Calculated properties

| Compound | Symmetry | Theory | Result |
|---|---|---|---|
| AuRhF₅ | C2/c, monoclinic | DFT (r2SCAN) | closest Rh–F contact distance 1.96 Å; closest Au–F contact distance 2.12 Å |
| yttrium platinum antimonide | Pnma, orthorhombic | DFT (r2SCAN) | closest Pt–Sb contact distance 2.67 Å; closest Y–Pt contact distance 3.03 Å |
| YScRuPd | F-43m, cubic | DFT (r2SCAN) | closest Sc–Ru contact distance 2.89 Å; closest Y–Pd contact distance 2.89 Å; closest Y–Ru contact distance 2.89 Å |
| CsCl-type CoSi | Pm-3m | DFT (r2SCAN) | closest Co–Si contact distance 2.39 Å |
| Ni₂PdPtSn₂ | P4mm, tetragonal | DFT (r2SCAN) | closest Ni–Sn contact distance 2.59 Å; closest Pt–Sn contact distance 2.66 Å; closest Pd–Sn contact distance 2.67 Å |
| Sc2Ir3Ga5 | Cmc21 | DFT (r2SCAN) | closest Ir–Ga contact distance 2.50 Å; closest Sc–Ir contact distance 2.64 Å |
| Sc₄Ni₃C₅ | C2/m, monoclinic | DFT (r2SCAN) | NN C–C separation 1.35 Å; closest Ni–C contact distance 1.76 Å; closest Sc–C contact distance 2.16 Å |
| CaF2 | Fm-3m | DFT (r2SCAN) | closest Ca–F contact distance 2.36 Å |